DFT results

Q: What does PBEsol give for GaMnNi2 (I4/mmm)?
A: The electron-phonon coupling strength in the minority spin channel is 0.12 and the minority-spin transport electron-phonon coupling constant is 0.14.